orthorhombic CoCrO4 (Cmcm, no. 63) by PBEsol+DMFT at 600 K => relative DMFT spectral weight of the magnetic ions at the poorer gap edge (taken as 0 for no gap or a gap set by a wide band) 7 %